HSE06 predicts that monoclinic CoCr6Mo2Nb2Ni (P2/m) has a unit cell volume (Z = 1) of 153.5 Å³.